Computed values

PbAu (P63/mmc, no. 194)
functional: DFT-r2SCAN
cell volume: 101.8 Å³
number of formula units Z: 2

GaInNAs (P3m1, no. 156)
functional: DFT-PBEsol
volume of the conventional unit cell: 74.50 Å³
number of atoms in the cell: 4

alpha-PbCsI3
functional: DFT-PBE
unit cell volume: 263.8 Å³
number of atoms in the cell: 5

GaAuSe2 (P-4m2, no. 115)
functional: SevenNet-l3i5 (machine-learned potential)
cell volume (4 atoms): 103.6 Å³
volume per atom: 25.90 Å³

Zr3NbCN2 (Imm2)
functional: DFT-r2SCAN
volume of the unit cell (14 atoms): 191.5 Å³
volume per atom: 13.68 Å³

Rb2BaSrSb2 (P-4m2)
functional: DFT-HSE06
unit-cell volume: 284.9 Å³
number of formula units Z: 1
volume per atom: 47.49 Å³

ordered Hg0.6Cd0.4Se (R-3m, no. 166)
functional: PET-OMat-S (machine-learned potential)
volume of the conventional unit cell (hexagonal axes, 30 atoms): 727.3 Å³
volume per atom: 24.24 Å³

SnInCuAu2 (P3m1, no. 156)
functional: DFT-PBE
unit cell volume (5 atoms): 103.5 Å³
volume per atom: 20.69 Å³

WTa2Ge2Si4 (C2)
functional: DFT-PBE
volume of the unit cell (18 atoms): 268.7 Å³

GeO2 (P2/m, no. 10)
functional: DFT-HSE06
cell volume V: 230.6 Å³
number of formula units Z: 8
volume per atom: 9.610 Å³

PtSn3S4Se2Te2 (Cm, no. 8)
functional: r²SCAN+D3(BJ)
conventional cell volume (24 atoms): 601.3 Å³

Al5La3 (Cmcm, no. 63)
functional: DFT-r2SCAN
unit cell volume (Z = 4): 839.0 Å³
volume per atom: 26.22 Å³